Simulation summary

| crystal | space group | system | method | remark | result |
|---|---|---|---|---|---|
| Zn$_3$PdCa | Cmcm | - | r2SCAN meta-GGA | - | V/N 18.3 Å³ per atom |
| AuPt$_2$Mn | P4/mmm | - | r2SCAN meta-GGA | - | mean imaginary part of the interband dielectric function from 800 to 2500 nm 24 |
| Al$_{13}$Fe$_3$ | R3c | - | r2SCAN meta-GGA | - | elastic shear modulus 73.0 GPa; Young's modulus (Y) 184 GPa; Poisson's ratio 0.26; crystal density 3.77 g/cm^3; B 126 GPa; universal anisotropy index A^U 0.13 |
| Cd$_3$BeSe$_2$Te$_2$ | Pmm2 | - | SevenNet-l3i5 (machine-learned potential) | - | bulk elastic modulus 42 GPa |
| LiBiI4 | P2/m | - | r²SCAN+rVV10 | - | Li–I nearest-neighbor distance 2.98 Å; Bi–I nearest-neighbor distance 3.05 Å |
| Rb3PaU2Se6 | C2/m | - | r²SCAN+rVV10 | - | magnitude of m$_s$(Pa) with SOC 1.13 μ_B; magnitude of m$_s$(U) with SOC 2.52 μ_B |
| PtCeBa$_2$O$_6$ | Fm$\bar{3}$m | - | r2SCAN meta-GGA | - | Pt 5d orbital occupancy per atom 7.5; VBM-referenced center of mass of the occupied Pt 5d partial DOS -3.64 eV; O 2p orbital occupancy per atom 4.9; VBM-referenced center of mass of the occupied O 2p partial DOS -2.77 eV |
| Y6CO3N2 | C2/m | - | r2SCAN meta-GGA | - | L* 36; a* 20; CIELAB b* -16; chroma (C*$_{ab}$) 25 |
| SnZrMn$_2$O$_6$ | R3 | - | r²SCAN+U | - | density of states effective mass for electrons 0.25 m_0; effective density of states in the conduction band at 300 K 3.2e+18 cm⁻³; E(next same-spin CB) − E(lowest CB) 1.33 eV; separation between the spin-up and spin-down conduction band minima 0.21 eV; effective hole mass 7.1 m_0; m$_{dh}$* 8.2 m_0 |
| SrGe2P2 | P42mc | O on P's site | HSE06 hybrid DFT | - | E(+/−) - E$_{VBM}$ 0.81 eV; E$_{CBM}$ - E(+/−) 0.31 eV |
| Y2MgPt4Al3 | P-4m2 | - | r2SCAN meta-GGA | metallic, and in good metals electrons carry most of the heat | B/G 3.62; P-wave velocity V$_P$ 4.33 km s⁻¹; transverse wave speed c$_T$ 1.95 km s⁻¹; average sound velocity 2.19 km s⁻¹; Debye characteristic temperature 247 K; minimum phonon thermal conductivity 0.65 W m-1 K-1 |
| Sc2Pd2Sn | R-3m | - | r2SCAN meta-GGA | - | wavelength of the dip in reflectivity 470 nm; minimum reflectance of the dip 47 % |